Simulation summary

According to HSEsol, cubic Hg₂₇SeS₂₆ (F-43m, No. 216) has a conventional cell volume of 5432 Å³ and a number of formula units Z of 4. At the PBEsol level, hexagonal Ta₄NbN₅ (P-6m2, No. 187) shows a cell volume of 106.4 Å³ and a number of formula units Z of 1. According to LDA, In3AlO6 (R3) has a unit cell volume (hexagonal axes) of 338.0 Å³ and a number of atoms in the cell of 30. At the HSE06 level, cubic RhNi₇ (Fm-3m, No. 225) shows a cell volume (Z = 4) of 374.1 Å³. At the MACE-MPA-0 (machine-learned potential) level, trigonal Fe₇Al₂ (P-3m1, No. 164) shows a unit cell volume (Z = 1) of 108.5 Å³ and a volume per atom of 12.06 Å³. At the r²SCAN level, tetragonal TmNi₂Ge₂ (I4/mmm, No. 139) shows a unit cell volume of 155.2 Å³ and a number of atoms in the cell of 10. According to r²SCAN, tysonite-type samarium fluoride has a unit-cell volume of 293.5 Å³ and a number of formula units Z of 6. According to HSE06, tetragonal KHI₂ (I4/mcm, No. 140) has a cell volume of 578.0 Å³, a number of formula units Z of 4 and a volume per atom of 36.13 Å³. At the revPBE+D3 level, KAl3(SO4)2(OH)6 (R-3m) shows a volume of the conventional unit cell (hexagonal axes, Z = 3) of 734.8 Å³. According to HSE06, orthorhombic Sc₆Ir₃CuAg₂ (Immm, No. 71) has a volume of the conventional unit cell (24 atoms) of 422.8 Å³. At the PBEsol level, Hf2Ta4Si3Ge (Amm2) shows a unit cell volume of 324.2 Å³ and a number of formula units Z of 2. At the SG4 level, hexagonal Zn₃SiAl (P6₃mc, No. 186) shows a unit cell volume of 147.5 Å³, a number of formula units Z of 2 and a volume per atom of 14.75 Å³. At the CHGNet 0.3.0 (machine-learned potential) level, orthorhombic Mg₂CdZn₂Te₅ (Imm2, No. 44) shows a volume of the conventional unit cell of 652.1 Å³ and a number of formula units Z of 2. At the PBE level, trigonal B₃PAsSb (P3m1, No. 156) shows a unit cell volume of 87.99 Å³ and a number of formula units Z of 1. According to LDA, rocksalt rubidium chloride (Fm-3m, No. 225) has a cell volume V of 258.0 Å³, a number of formula units Z of 4 and a volume per atom of 32.25 Å³. At the r²SCAN+rVV10 level, tetragonal CuInSiTe₄ (I-4, No. 82) shows a cell volume V (14 atoms) of 419.6 Å³.